First-principles data

crystal  space group  functional  result
GaAlNSb  Pmc2$_{1}$  DFT-HSE06  conventional cell volume 146.0 Å³; number of formula units Z 2
TaNb  I4$_{1}$/amd  DFT-r2SCAN  unit cell volume 144.3 Å³; number of formula units Z 4
SnSi$_{3}$C$_{4}$  Amm2  PET-MAD-S 1.6 (machine-learned potential)  unit cell volume 187.9 Å³; number of formula units Z 2
CrV$_{2}$O$_{7}$  P-1  DFT-r2SCAN  volume of the conventional unit cell (10 atoms) 159.2 Å³; volume per atom 15.92 Å³
LaZnSi$_{3}$  I-4m2  DFT-r2SCAN  unit cell volume (Z = 2) 189.5 Å³
La4Mn  P-3m1  DFT-r2SCAN  volume of the unit cell 172.6 Å³; number of atoms in the cell 5; volume per atom 34.52 Å³
Ba$_{24}$Mn$_{7}$AlO$_{40}$  I-4m2  r2SCAN+U  cell volume 2490 Å³; number of formula units Z 2
BaPbTiNbO$_{6}$  I4/mmm  PET-OMat-S (machine-learned potential)  unit cell volume 541.0 Å³; number of formula units Z 4